Formula	Symmetry	Functional	E_hull [meV atom⁻¹]	Atomization energy per atom [eV per atom]	Density [g/cc]
Ca2SF2	P-3m1	r²SCAN	35	5.27	2.89